At the r2SCAN+U level, MnO$_2$ (Fd$\bar{3}$m) shows a unit-cell volume of 525.6 Å³, a number of formula units Z of 16 and a volume per atom of 10.95 Å³.
At the r2SCAN level, UGa$_2$ (P6/mmm) (remark: doubtful: the cell's symmetry or starting geometry may have kept it from a lower structure) shows a unit-cell volume (3 atoms) of 56.97 Å³.